DFT results

band alignment in G0W0 (on r²SCAN's bands) run on Ge2Cl3F (001) (P-1) (remark: edges about 0.4 eV deeper on a face of like energy) finished: IP (G0W0, most stable surface) = 8.24 eV, G0W0 electron affinity of the most stable surface = 2.76 eV